When PaCaRa₂O₆ in No. 12 is calculated with DFT (r2SCAN), the sizes of spin moments (with spin-orbit coupling, O) is 0.07 μB and the net spin moment (with spin-orbit coupling) is 0.44 μB per formula unit.